DFT results

| formula | space group | system | method | remark | result |
|---|---|---|---|---|---|
| orthorhombic Ca2Pt2AsP | Pmc21 | - | r2SCAN | - | reflectance at a wavelength of 450 nm 46 %; reflectance at a wavelength of 550 nm 45 %; reflectance at a wavelength of 633 nm 47 %; reflectance at a wavelength of 650 nm 47 % |
| cubic Pb3SnTe4 | Pm-3m | (100) surface, PbSnTe2-terminated, with Pb2Te2 beneath, from the bulk band edges | HSE06 | - | E_vac − E_VBM 4.09 eV |
| Ag | Fm-3m | +1.5% biaxial strain in the (110) plane | PBEsol | - | average DOS within approximately ±0.2 eV of the Fermi level 0.265 states/eV per atom; mean Fermi velocity ⟨vF⟩ 14.13 10⁵ m/s; strain energy Es 3.873 meV/atom; mean in-plane stress σ∥ (positive = tensile) 2.627 GPa |
| orthorhombic Ag2ZnScF7 | Imm2 | electrons as charge carriers | HSE06 + SOC | - | maximum power factor per unit relaxation time (PF/τ) at room temperature 3.2 ×10¹⁰ W/(m K² s); maximum power factor per unit relaxation time (PF/τ) at 600 K 8.9 ×10¹⁰ W/(m K² s); maximum power factor per unit relaxation time (PF/τ) at 900 K 16 ×10¹⁰ W/(m K² s) |
| rhombohedral SrMg2Pd2Sn2 | R-3m | - | r2SCAN | - | avg. Bader charge (Sr) 1.39 e; avg. Bader charge (Mg) 1.55 e; avg. Bader charge (Pd) -1.36 e; avg. Bader charge (Sn) -0.89 e |
| tetragonal cesium metaphosphate (CsPO3) | I-4 | - | r²SCAN0 | - | net magnetization 0.00 μ_B/atom |
| CaPt2In2 | P21/m | - | r2SCAN | - | Ca 3d PDOS at EF (states/eV/Ca atom) 0.27; Pt 5d PDOS at EF (states/eV/Pt atom) 0.22; In 5s PDOS at EF (states/eV/In atom) 0.077; In 5p PDOS at EF (states/eV/In atom) 0.44 |
| monoclinic La2Pd2In3 | C2/m | - | r2SCAN | - | distance between the nearest palladium and indium atoms 2.76 Å; distance between the nearest lanthanum and palladium atoms 3.05 Å |
| orthorhombic NiGe(011)/trigonal BaMg2Sb2(0001) interface | - | - | r²SCAN+rVV10 | this method failed a lab check: work of separation | interface separation energy 1.15 J m⁻² |
| orthorhombic CsVMoF6 | Imma | - | r²SCAN+U | - | ⟨μ_spin(V)⟩ including induced moments 3 Bohr magnetons; ⟨μ_spin(Mo)⟩ including induced moments 3 Bohr magnetons |
| monoclinic Mn2Ni3Si3 | P21/m | - | r2SCAN | - | max. atomic moment 3.18 Bohr magnetons; Js 0.74 T; magnitude of the spin polarization at the Fermi level 11 %; energy gain of the FM state over the most stable alternative spin configuration 27 meV per magnetic atom |
| cubic RbGeI3(100)/trigonal BaZnO2(01-12) interface | - | - | r²SCAN+rVV10 | - | minimum distance across the interface d_min 1.73 Å |